formula	space group	functional	result
LiScTi₃O₈	R3m, #160	r²SCAN	net moment 0.00 μB per formula unit
BaCuVTe3	Cmcm	r2SCAN+rVV10	magnetic moment 2.07 μB/formula unit
AuSbO₂	P1̄, #2	r2SCAN+rVV10	total magnetic moment per formula unit 0.00 μB
Ba5Mo2Tc3O15	P63/mmc	SCAN	magnetic moment 0.00 μB/formula unit